First-principles data

Cu2HgSiS3Se (Cm); HSE06; unit cell volume (16 atoms) 324.7 Å³
NbSbSe₄ (P4₁22); r2SCAN+rVV10; unit cell volume (Z = 4) 633.8 Å³
In₃TlN₄ (P3m1); GFN1-xTB (tight binding); unit cell volume (8 atoms) 139.5 Å³
RhCoFe₂ (Fm3̄m); PBE; unit cell volume (16 atoms) 202.2 Å³
Tc2Ga3Ge3 (P21/c); PBEsol; unit cell volume (16 atoms) 284.0 Å³
TiMoN2 (P-3m1); LDA; unit cell volume 37.96 Å³; number of formula units Z 1
MgBa₅ (C2/m); PET-OMat-S (machine-learned potential); unit cell volume (12 atoms) 680.3 Å³; volume per atom 56.69 Å³
Ru₂CoSi₆ (P3̄m1); SevenNet-l3i5 (machine-learned potential); unit cell volume (Z = 1) 127.1 Å³
AlPdSr₂ (R3m); r2SCAN; unit cell volume (hexagonal axes, Z = 3) 415.5 Å³
Mo₆WC₇ (P6̄m2); r2SCAN; unit cell volume 145.5 Å³; number of formula units Z 1
FeMoSc (Imma); r2SCAN; unit cell volume 197.3 Å³; number of formula units Z 4; volume per atom 16.44 Å³
AlGaAsP (I2₁2₁2₁); LDA; unit cell volume 338.8 Å³; number of formula units Z 4